antifluorite Na2O(110)/zinc-blende AlSb(110) interface by r²SCAN+rVV10 -> work of separation 1.31 J/m², shortest distance across 1.72 Å, interface dipole -1.69 eV
C6H6CdN10O2S in No. 2 by r²SCAN+rVV10 -> field gradient Vzz (Cd) 3.78 ×10²¹ V/m², field gradient's asymmetry (Cd) 0.62, field gradient Vzz (S) -7.67 ×10²¹ V/m², field gradient's asymmetry (S) 0.37, quadrupole coupling size (S) 12.9 MHz, highest NQR line (S) 6.58 MHz
CuRh5Zn4 in No. 123 by r²SCAN + SOC -> magnetic anisotropy constant 0.36 MJ/m³, magnetic anisotropy energy 0.15 meV per magnetic atom, spin magnetisation 0.08 T
non-crystalline ZnSnO3, point defect v_O, site-averaged, EF at the VBM, chemical potential referenced to molecular O2 by DFT (r2SCAN) (remark: the same calculation in HSE06 failed its lab check; a learned potential made the glass; only 2 of 6 sites gave a value) -> formation energy (charge -2) 8.02 eV
AsB in No. 216, oxygen interstitial migration, zinc-blende, q = 0 by DFT (r2SCAN) -> migration barrier (in all three dimensions) 2.47 eV
As2BaNa4 in No. 166 by DFT (PBEsol) -> mean electron effective mass 0.08 m_e
SrH2S2 in P-3m1 by r²SCAN+rVV10+SOC -> volume 21.6 Å³/atom
Bi2Ca3InN in No. 71 by r²SCAN+rVV10 -> resistivity times mean free path along worst axis 157 ×10⁻¹⁶ Ω m²
ordered Mg0.25Cd0.75S in No. 31 by hybrid DFT (HSE06) -> theoretical least direct gap 2.78 eV
Cd3IrO6 in No. 163 by hybrid DFT (HSE06) -> theoretical band gap 1.55 eV
Cs2AgYBr6 in Fm-3m by r²SCAN+rVV10 -> bulk modulus 28 GPa
Cu2In2NiPtZr2 in No. 115 by DFT (r2SCAN) -> nearest neighbours (Cu–In) 2.74 Å, nearest neighbours (Ni–In) 2.74 Å, nearest neighbours (Zr–Cu) 2.76 Å, nearest neighbours (Zr–Ni) 2.76 Å, nearest neighbours (Zr–Pt) 2.80 Å
melilite-type Be2Ho2O7Si, conduction electrons by hybrid DFT (HSE06) -> Seebeck coefficient at 600 K (doping 1e+18 per cm³) -506 μV/K, Seebeck coefficient at 600 K (doping 1e+19 per cm³) -311 μV/K, Seebeck coefficient at 600 K (doping 1e+20 per cm³) -134 μV/K
(110)-oriented alpha-MnMoO4-type CrO4V surface, outermost layer O, subsurface O and Cr, from the bulk band edges by r²SCAN+U -> surface electron affinity 4.15 eV
La6O5Se9Ti3 in No. 12 by DFT (r2SCAN) -> mean Bader charge (La) 1.97 e, mean Bader charge (Ti) 1.82 e, mean Bader charge (O) -1.31 e, mean Bader charge (Se) -1.19 e
P63/mmc Ru(0001) on Fd-3m ZrW2(111) by r²SCAN+rVV10 -> work of separation 5.96 J/m², shortest distance across 2.65 Å, contact potential 0.0796 eV